Ni8Zr5Ti3 (I4/mmm) by r²SCAN => unit cell volume 486.1 Å³, number of formula units Z 2
BaCuInH6 (F-43m) by GGA-PBEsol => volume of the unit cell (Z = 4) 452.5 Å³
VSrCsSe4 (P2_1/m, monoclinic) by r2SCAN+rVV10 => volume of the unit cell 441.0 Å³, number of formula units Z 2
MnLiGeF7 (P3, trigonal) by r2SCAN+rVV10 => unit cell volume 332.7 Å³, number of atoms in the cell 30
Ca2CeS4 (Pbam) by r²SCAN => volume of the unit cell (14 atoms) 344.5 Å³
ZrO2 (Pbcn) by GGA-PBEsol => unit cell volume 455.0 Å³, number of formula units Z 12, volume per atom 12.64 Å³
Mn2CuCsS3 (Fmmm, orthorhombic) by GGA-PBE => unit-cell volume 1378 Å³, number of atoms in the cell 56
Pb2BiNaO6 (P4mm, tetragonal) by SevenNet-0 (machine-learned potential) => conventional cell volume 166.1 Å³, number of atoms in the cell 10, volume per atom 16.61 Å³